## InGaZnO4 (P2/m), Mg on Zn's site next to a vacancy of In, an ordered alloy
HSE06 results
remark: the host may rearrange around Mg_Zn–v_In(0); Mg_Zn–v_In can rearrange into a lower defect
net spin magnetic moment m<sub>s</sub> at defect charge 0: 1 μ_B